{"compound": "cubic W₂Zr", "space_group": "Fd3̄m, #227", "method": "PBEsol", "polycrystalline Poisson's ratio ν (Hill average)": 0.325, "speed of sound (longitudinal, polycrystalline) [km s⁻¹]": 4.992, "transverse sound velocity vt of the polycrystalline aggregate [km s⁻¹]": 2.540, "Debye temperature from elastic constants [K]": 322.4}